Task: estimate the r2SCAN + spin-orbit coupling result for BaBiAlS4 (P21/m, no. 11).
Answer: intrinsic S(900 K) along the σ_max axis 619 uV/K, Seebeck coeff. (intrinsic, 2nd most conductive direction, 900 K) 147 uV/K and undoped Seebeck coefficient along the third-best conducting direction at 900 K -167 uV/K

Q: What does r2SCAN+D3(BJ)-ATM give for Cs3Rb2CuSb2 (R-3m, no. 166)?
A: The static dielectric constant ε0 is 12.0.